Computed values

Crystal & Symmetry & Case & Functional & Result \\
\hline
Ag₂MgSiS₄ & I4̄ & - & r2SCAN meta-GGA & dω/dP of the highest-frequency phonon 7.9 cm-1/GPa; mode Grüneisen parameter γ(ω_max) 1.00; minimum mode Grüneisen parameter for frequencies at or above 50 cm-1 0.51; modulus of volume elasticity 63 GPa \\
FeIr₃ & Pm3̄m & (111) biaxial strain, ε = +0.75% & BEEF-vdW & average DOS within approximately ±0.4 eV of the Fermi level 1.088 states/eV per atom; maximum atom-resolved spin moment 2.537 μ_B \\
CuHg₂GaSe₄ & I4̄ & - & PBEsol+U & computed energy gap 0.00 eV \\
Ti₅TaAl₄ & P4/mmm & - & r2SCAN meta-GGA & real relative permittivity (n² − k²) at 633 nm -1.8; imaginary part of the relative permittivity at 633 nm 24 \\